First-principles data

Crystal; Symmetry; Case; Theory; Remark; Mean outward shift of the defect site's first shell of neighbours [Å]; Largest shift of a host atom [Å]
Al5InP5Sb; Cm, monoclinic; neutral Sb antisite on the Al site (Sb_Al) (site 4 of 5), 36-atom simulation cell; DFT (r2SCAN); -; 0.221; 0.371
Ga2Ru2YC; P4/mmm, tetragonal; neutral vacant C site (Va_C), 24-atom simulation cell; DFT (r2SCAN); -; 0.133; 0.133
In7PAsSb5; P1; neutral As-on-Sb antisite (site 3 of 5), 28-atom cell; DFT (r2SCAN); -; -0.138; 0.154
Nb2VO6; P42/mnm; neutral O vacancy (site 1 of 2), 36-atom cell; DFT (r2SCAN); not the ground state; -0.003; 0.076
Pt6Ir2GeSi7; Pm, monoclinic; neutral vacant Si site (Va_Si) (site 2 of 7), 32-atom simulation cell; DFT (r2SCAN); -; 0.001; 0.119
PtAu15; P-6m2; neutral Au vacancy (site 1 of 5), 32-atom cell; DFT (r2SCAN); -; -0.041; 0.092